Calculated properties

Formula  Symmetry  Case  Method  Result
BN  P-6m2  -  DFT (PBE)  density of states within about 0.2 eV of the Fermi level 0.217 states/eV per atom; mean Fermi velocity 8.699 10⁵ m/s; energy relative to the zinc blende structure 2531 meV/atom
cubic Laves phase CaIr₂  -  -  DFT (PBEsol)  density of states within about 0.2 eV of the Fermi level 0.943 states/eV per atom; Drude plasma energy (mean over directions) 3.606 eV; resistivity times mean free path, ρλ (mean over directions) 11.96 10⁻¹⁶ Ω m²
ZrWC  P3m1  -  DFT (PBEsol)  density of states within about 0.2 eV of the Fermi level 0.576 states/eV per atom; mean Fermi velocity 2.129 10⁵ m/s; shear modulus (Hill average) 67.83 GPa; Young's modulus (Hill average) 185.3 GPa; elastic constant C11 397.2 GPa; elastic constant C12 157.3 GPa
B20 PtAl  P213  -  DFT (r2SCAN)  density of states within about 0.2 eV of the Fermi level 0.193 states/eV per atom
AlB2-type titanium diboride  -  -  DFT (PBEsol)  density of states within about 0.2 eV of the Fermi level 0.125 states/eV per atom; resistivity times mean free path, ρλ (mean over directions) 23.49 10⁻¹⁶ Ω m²; resistivity times mean free path, ρλ (in the basal plane) 21.47 10⁻¹⁶ Ω m²; resistivity times mean free path, ρλ (along c) 28.93 10⁻¹⁶ Ω m²
fluorite-type LuH2  Fm-3m  +1.5% biaxial strain in the (001) plane  DFT (r2SCAN)  density of states within about 0.2 eV of the Fermi level 0.184 states/eV per atom; mean Fermi velocity 7.632 10⁵ m/s; Drude plasma energy (mean over directions) 5.220 eV; Drude plasma energy (in the basal plane) 5.239 eV; Drude plasma energy (along c) 5.181 eV; resistivity times mean free path, ρλ (mean over directions) 14.08 10⁻¹⁶ Ω m²
rutile osmium(IV) oxide  -  under 15 GPa  DFT (LDA)  density of states within about 0.2 eV of the Fermi level 0.422 states/eV per atom
LiMgAgSn  F4̄3m, cubic  -  LDA (VWN)  density of states within about 0.2 eV of the Fermi level 0.187 states/eV per atom; mean Fermi velocity 8.935 10⁵ m/s
RhCu  Pmmn, orthorhombic  -  DFT (r2SCAN)  density of states within about 0.2 eV of the Fermi level 1.250 states/eV per atom; mean Fermi velocity 2.537 10⁵ m/s; Drude plasma energy (mean over directions) 5.147 eV; resistivity times mean free path, ρλ (mean over directions) 6.582 10⁻¹⁶ Ω m²
MoSi3C4  P3m1  -  PW91  density of states within about 0.2 eV of the Fermi level 0.172 states/eV per atom
VPt₂Se₆  -  ultrathin sheet  DFT (PBEsol)  density of states within about 0.2 eV of the Fermi level 0.573 states/eV per atom; spin polarisation near the Fermi level 80.08 %; largest spin moment on one atom 1.184 μB
Ti₂HfCN₂  I4/mmm, tetragonal  -  DFT (r2SCAN)  density of states within about 0.2 eV of the Fermi level 0.367 states/eV per atom; shear modulus (Hill average) 197.2 GPa; Young's modulus (Hill average) 475.5 GPa; elastic constant C11 499.5 GPa; elastic constant C12 154.1 GPa; elastic constant C13 126.8 GPa